formula; space group; functional; layer height h from lowest to highest nucleus [Å]; layer strain upon isolation from the bulk [%]; bulk layer spacing d [Å]; min. interlayer contact length [Å]
ZrWMoO8; P3m1; r2SCAN+rVV10; 6.93; -0.5; 5.48; 3.10
TaHSeS; R3m; r2SCAN+rVV10; 3.37; 0.0; 6.53; 3.71